Calculated properties

Calculations on Mg2Hf3Ta2N8H2 (R-3m) with r²SCAN yield a calculated band gap of 0.24 eV. With CAM-B3LYP, we obtain for Zn2BeMnO4 (No. 121) (-0.8% axial strain in the [110] direction) a calculated band gap of 5.49 eV. Calculations on GaSr3O (No. 221) with HSEsol yield a calculated band gap of 0.00 eV. With HSE, we obtain for Cd2BO3F (No. 62) a calculated band gap of 3.50 eV. Calculations on C26H28CdN4O8 (P-1) with HSE yield a calculated band gap of 3.68 eV. Calculations on NaGdIn2Br6 (C2) with HSE yield a calculated band gap of 3.54 eV. When Cs2AgBiCl6 (Fm-3m) is measured, the band gap is 2.77 eV (double perovskite). With r²SCAN, we obtain for Cs2AgBiCl6 double perovskite (Fm-3m) a calculated band gap of 2.20 eV. With DD-RSH-CAM, we obtain for SrSbAsO6 (P312) (+4.5% shear strain between [1-100] and [0001]) a calculated band gap of 6.89 eV. With DFT-LDA, we obtain for Ga2Al6P6BiSb (No. 8) (1.5 GPa) a calculated band gap of 0.00 eV. With HSE, we obtain for C12H10N4O2 (No. 14) a calculated band gap of 3.80 eV. Calculations on C4H16In2N2Sb2Se7 (No. 15) with r2SCAN+rVV10 yield a calculated band gap of 2.47 eV. With r²SCAN, we obtain for SrHN (Pnma) a calculated band gap of 2.40 eV. Calculations on ordered Sc0.25Ga0.25Al0.5N (No. 65) with B3PW91 yield a calculated band gap of 3.78 eV. With HSE, we obtain for CuSiAsS(11-20) surface (No. 160) (d_slab = 3.8 Å) a calculated band gap of 1.99 eV. Calculations on C6H12Cl6N8O2P6 (No. 2) with HSE yield a calculated band gap of 5.52 eV. With HSE, we obtain for BePO2N (No. 9) a calculated band gap of 7.97 eV.